r2SCAN gives ThCuAl (space group P63mc) a shear modulus of 47 GPa and a Young's modulus of 119 GPa.

r2SCAN+rVV10 gives RbNbO2S (space group P4mm) a shear modulus of 33 GPa and a Young's modulus of 87 GPa.

r2SCAN predicts that L10 TaIr has a shear modulus of 116 GPa and a Young's modulus of 308 GPa.

r2SCAN+rVV10 predicts that AgIn3Sb2Te2 (space group Cm) has a shear modulus of 16 GPa and a Young's modulus of 43 GPa.

r2SCAN predicts that BaNiSi3 (space group I4mm) has a shear modulus of 54 GPa and a Young's modulus of 131 GPa.

r2SCAN gives HfTiO4 (space group P21) a shear modulus of 106 GPa and a Young's modulus of 271 GPa.

r2SCAN gives NaLi2NbO4 (space group I-42m) a shear modulus of 23.9 GPa and a Young's modulus of 62 GPa.

r2SCAN predicts that ZnBeSi2O6 (space group C2) has a shear modulus of 46.2 GPa and a Young's modulus of 116 GPa.

r2SCAN gives hexagonal zirconium monoxide (space group P-62m) a shear modulus of 127 GPa and a Young's modulus of 317 GPa.

r2SCAN gives perovskite sodium magnesium fluoride (space group Pnma) a shear modulus of 46.8 GPa and a Young's modulus of 117 GPa. When NaMgF3 (Pnma) is measured, the shear modulus is 46.7 GPa (orthorhombic perovskite, single crystal, 298 K, isotropic average).

r2SCAN predicts that antiperovskite Ti3InC has a shear modulus of 98.3 GPa and a Young's modulus of 244 GPa.

r2SCAN gives LuCo2GeSi (space group P4/nmm) a shear modulus of 95 GPa and a Young's modulus of 236 GPa.

r2SCAN+rVV10 predicts that CsBiO2 (space group Pbcm) has a shear modulus of 11 GPa and a Young's modulus of 28 GPa.

r2SCAN gives MgPd2Cu (space group Fm-3m) a shear modulus of 53 GPa and a Young's modulus of 142 GPa.

r2SCAN gives ScTaN2 (space group P63/mmc) a shear modulus of 211 GPa and a Young's modulus of 511 GPa.

r2SCAN predicts that Mn3Si (trimanganese silicide) (space group I4/mmm) has a shear modulus of 101 GPa and a Young's modulus of 247 GPa.